First-principles data

barylite-1O (BaBe2O7Si2), temperature: 600 K
functional: r2SCAN
cubic anharmonic force as a percentage of the harmonic force at classical thermal displacements: 19
4ph percentage of the scattering rate of heat-carrying modes: 11
coherences' conductivity κ_C as a percentage of total lattice thermal conductivity: 20

Ga2O6SnSr (R-3), temperature: 600 K
functional: r2SCAN
cubic anharmonic force as a percentage of the harmonic force at classical thermal displacements: 20
4ph percentage of the scattering rate of heat-carrying modes: 9
coherences' conductivity κ_C as a percentage of total lattice thermal conductivity: 15

CrErO6Te (P-31c), temperature: 300 K
functional: r2SCAN+U
cubic anharmonic force as a percentage of the harmonic force at classical thermal displacements: 13
4ph percentage of the scattering rate of heat-carrying modes: 4
coherences' conductivity κ_C as a percentage of total lattice thermal conductivity: 2

SiO2 (P21/c), at 300 K
functional: r2SCAN
cubic anharmonic force as a percentage of the harmonic force at classical thermal displacements: 12

S5Y2Zr (Pnma), temperature: 600 K
functional: r2SCAN
cubic anharmonic force as a percentage of the harmonic force at classical thermal displacements: 22
4ph percentage of the scattering rate of heat-carrying modes: 6
coherences' conductivity κ_C as a percentage of total lattice thermal conductivity: 23

Al2SSi (I-42d), temperature: 600 K
functional: r2SCAN
cubic anharmonic force as a percentage of the harmonic force at classical thermal displacements: 25
4ph percentage of the scattering rate of heat-carrying modes: 15
coherences' conductivity κ_C as a percentage of total lattice thermal conductivity: 4

MnO5PV (P-1), temperature: 600 K
functional: r2SCAN+U
cubic anharmonic force as a percentage of the harmonic force at classical thermal displacements: 20
4ph percentage of the scattering rate of heat-carrying modes: 11
coherences' conductivity κ_C as a percentage of total lattice thermal conductivity: 15

F6GaLiPd (P-31c), temperature: 600 K
functional: r2SCAN
cubic anharmonic force as a percentage of the harmonic force at classical thermal displacements: 29
4ph percentage of the scattering rate of heat-carrying modes: 12
coherences' conductivity κ_C as a percentage of total lattice thermal conductivity: 20

B2ClLaO4 (P-1), temperature: 600 K
functional: r2SCAN
cubic anharmonic force as a percentage of the harmonic force at classical thermal displacements: 19
4ph percentage of the scattering rate of heat-carrying modes: 20
coherences' conductivity κ_C as a percentage of total lattice thermal conductivity: 17

FeNa3S3 (P21/c), temperature: 300 K
functional: r2SCAN
cubic anharmonic force as a percentage of the harmonic force at classical thermal displacements: 23
4ph percentage of the scattering rate of heat-carrying modes: 19
coherences' conductivity κ_C as a percentage of total lattice thermal conductivity: 34

cubic FeS2, temperature: 300 K
functional: r2SCAN
cubic anharmonic force as a percentage of the harmonic force at classical thermal displacements: 10
4ph percentage of the scattering rate of heat-carrying modes: 6
coherences' conductivity κ_C as a percentage of total lattice thermal conductivity: 1

ClGaTe (Pnnm), temperature: 600 K
functional: r2SCAN+rVV10
cubic anharmonic force as a percentage of the harmonic force at classical thermal displacements: 26
4ph percentage of the scattering rate of heat-carrying modes: 24
coherences' conductivity κ_C as a percentage of total lattice thermal conductivity: 9

CaCuO2 (Cmmm), temperature: 300 K
functional: r2SCAN
cubic anharmonic force as a percentage of the harmonic force at classical thermal displacements: 18
4ph percentage of the scattering rate of heat-carrying modes: 11
coherences' conductivity κ_C as a percentage of total lattice thermal conductivity: 9

CrSe3Sn (P21/m), temperature: 600 K
functional: r2SCAN+rVV10
cubic anharmonic force as a percentage of the harmonic force at classical thermal displacements: 27
4ph percentage of the scattering rate of heat-carrying modes: 14
coherences' conductivity κ_C as a percentage of total lattice thermal conductivity: 6

CsBeCrSe3 (Cmcm), at 600 K
functional: r2SCAN+rVV10
cubic anharmonic force as a percentage of the harmonic force at classical thermal displacements: 29
4ph percentage of the scattering rate of heat-carrying modes: 19
coherences' conductivity κ_C as a percentage of total lattice thermal conductivity: 7

AlHfIrMg (F-43m), temperature: 600 K
functional: r2SCAN
cubic anharmonic force as a percentage of the harmonic force at classical thermal displacements: 16
4ph percentage of the scattering rate of heat-carrying modes: 8
coherences' conductivity κ_C as a percentage of total lattice thermal conductivity: 4